{"compound": "Zr-Cd compound ZrCd", "space_group": "P4/nmm", "method": "r²SCAN", "average interband ε₂ between 800 and 2500 nm": 35}
{"compound": "Mg-Pd-Pt compound MgPd₅Pt₂", "space_group": "Pbam", "method": "r²SCAN", "average interband ε₂ between 800 and 2500 nm": 58}
{"compound": "CaRu2GaP", "space_group": "I4mm", "method": "r²SCAN", "average interband ε₂ between 800 and 2500 nm": 28}
{"compound": "Sc₂Nb₃Ge₃ (scandium niobium germanide)", "space_group": "Amm2", "method": "r²SCAN", "average interband ε₂ between 800 and 2500 nm": 33}
{"compound": "LaMo₆Te₈ (lanthanum molybdenum telluride)", "space_group": "R3̄", "method": "r2SCAN+rVV10", "average interband ε₂ between 800 and 2500 nm": 6.6}
{"compound": "ScRuRhGa", "space_group": "Pmmm", "method": "r²SCAN", "average interband ε₂ between 800 and 2500 nm": 22}
{"compound": "AuAs₄ (gold arsenide)", "space_group": "P2₁/c", "method": "r²SCAN", "average interband ε₂ between 800 and 2500 nm": 16}
{"compound": "La2TiRh3P4", "space_group": "P-4m2", "method": "r²SCAN", "average interband ε₂ between 800 and 2500 nm": 28}
{"compound": "Ba₄Sb₂F", "space_group": "I4/mmm", "method": "r2SCAN+rVV10", "average interband ε₂ between 800 and 2500 nm": 4.1}
{"compound": "La₃Pt₄P₄ (lanthanum platinum phosphide)", "space_group": "Immm", "method": "r²SCAN", "average interband ε₂ between 800 and 2500 nm": 23}
{"compound": "Ba2IrSbN", "space_group": "P4/mmm", "method": "r2SCAN+rVV10", "average interband ε₂ between 800 and 2500 nm": 12}
{"compound": "SRO", "space_group": "P6₃/mmc", "method": "r²SCAN", "average interband ε₂ between 800 and 2500 nm": 9.5}
{"compound": "Sc-Rh-Pd-Au compound Sc₄Rh₂PdAu", "space_group": "R3̄m", "method": "r²SCAN", "average interband ε₂ between 800 and 2500 nm": 16}
{"compound": "Hf-Pd-Zn compound Hf₂Pd₃Zn", "space_group": "P4mm", "method": "r²SCAN", "average interband ε₂ between 800 and 2500 nm": 21}
{"compound": "Fe-Pd-Pt compound FePd₃Pt₄", "space_group": "I4/mmm", "method": "r²SCAN", "average interband ε₂ between 800 and 2500 nm": 70}
{"compound": "Co-Pt compound CoPt₂", "space_group": "P3̄m1", "method": "r²SCAN", "average interband ε₂ between 800 and 2500 nm": 52}
{"compound": "YMnRuSi2", "space_group": "I-4m2", "method": "r²SCAN", "average interband ε₂ between 800 and 2500 nm": 23}
{"compound": "Rh-Pt-Cu compound RhPt₂Cu", "space_group": "R3̄m", "method": "r²SCAN", "average interband ε₂ between 800 and 2500 nm": 75}
{"compound": "ThNbC2", "space_group": "Pnma", "method": "r²SCAN", "average interband ε₂ between 800 and 2500 nm": 24}
{"compound": "Sr₂PdCu₃Sb₄ (strontium palladium copper antimonide)", "space_group": "P4̄m2", "method": "r²SCAN", "average interband ε₂ between 800 and 2500 nm": 29}
{"compound": "Y₈NTe₄S₃", "space_group": "R3̄m", "method": "r²SCAN", "average interband ε₂ between 800 and 2500 nm": 23}
{"compound": "Ta-Rh-Au compound Ta₂RhAu", "space_group": "P4mm", "method": "r²SCAN", "average interband ε₂ between 800 and 2500 nm": 32}
{"compound": "PdAu6Zn5", "space_group": "Cmmm", "method": "r²SCAN", "average interband ε₂ between 800 and 2500 nm": 37}
{"compound": "SrLaAuSi3", "space_group": "Fmmm", "method": "r²SCAN", "average interband ε₂ between 800 and 2500 nm": 14}
{"compound": "Y₄PdSe₂S", "space_group": "P2/m", "method": "r²SCAN", "average interband ε₂ between 800 and 2500 nm": 22}
{"compound": "Ni-Sn compound NiSn₂", "space_group": "Cmce", "method": "r²SCAN", "average interband ε₂ between 800 and 2500 nm": 35}
{"compound": "MnCoB (manganese cobalt boride)", "space_group": "Fmmm", "method": "r²SCAN", "average interband ε₂ between 800 and 2500 nm": 39}
{"compound": "Zr-Rh-Sn compound ZrRh₄Sn₆", "space_group": "I4̄2m", "method": "r²SCAN", "average interband ε₂ between 800 and 2500 nm": 24}
{"compound": "CaZn2Al2", "space_group": "I4/mmm", "method": "r²SCAN", "average interband ε₂ between 800 and 2500 nm": 16}
{"compound": "YScAu2Si2", "space_group": "P3m1", "method": "r²SCAN", "average interband ε₂ between 800 and 2500 nm": 15}
{"compound": "MgFeRh₂C (magnesium iron rhodium carbide)", "space_group": "P4/mmm", "method": "r²SCAN", "average interband ε₂ between 800 and 2500 nm": 34}